With HSE06, we obtain for the Ba3CaBi2O9(01-12) surface (P-3m1) (top layer half a layer of O, then BaBi, from the bulk band edges) a surface electron affinity of 4.95 eV.